orthorhombic AlZn₂O₂N [No. 36]
functional: r²SCAN
isochoric specific heat at 298 K: 0.537 J/(g K)

monoclinic AmI₂ (americium iodide) [No. 14]
functional: r2SCAN+rVV10
isochoric specific heat at 298 K: 0.149 J/(g K)

triclinic LiMnC₂O₆ [No. 2]
functional: r2SCAN+U
isochoric specific heat at 298 K: 0.833 J/(g K)

monoclinic AsSeS [No. 4]
functional: r2SCAN+rVV10
isochoric specific heat at 298 K: 0.372 J/(g K)

Ba3Nb2VO9 [P-3m1]
functional: r2SCAN+U
isochoric specific heat at 298 K: 0.382 J/(g K)

triclinic Ba₂PbO₃ (barium lead oxide) [No. 2]
functional: r²SCAN
isochoric specific heat at 298 K: 0.255 J/(g K)

triclinic SrMgNiP₂O₈ [No. 2]
functional: r2SCAN+U
isochoric specific heat at 298 K: 0.604 J/(g K)